Task: estimate the r²SCAN+rVV10 with HSE06 band edges result for Si$_\text{Ga}$ in BaGa$_2$Se$_4$ [Cccm] (growth conditions giving the lowest defect formation energy) (remark: further charges may be stable).
Answer: defect formation energy at the valence band maximum (q = +1) -1.25 eV and defect formation energy at the valence band maximum (q = -1) 3.99 eV

Task: estimate the r²SCAN+rVV10 with HSE06 band edges result for Cl on O's site in C28H20Br2HgN8O2 [P-1] (in equilibrium with the phases into which the crystal would decompose) (remark: further charges may be stable).
Answer: defect formation energy at the valence band maximum (q = +1) 1.52 eV and defect formation energy at the valence band maximum (q = 0) 2.33 eV